First-principles data

1. Os(0001) at +1.8% strain, 230 °C, 10000 Pa: VASP (RPBE) (remark: counted from water less hydrogen) ΔE(O*) -0.06 eV